Simulation summary

Compound; Symmetry; Theory; Result
Sc₂Mn₂NiRh₃; Fmmm, no. 69; DFT (PBEsol); "unit cell volume (Z = 4) 461.4 Å³; volume per atom 14.42 Å³"
Sr₂ZnO₃; Immm, no. 71; BEEF-vdW; "unit cell volume 188.3 Å³; number of atoms in the cell 12; volume per atom 15.69 Å³"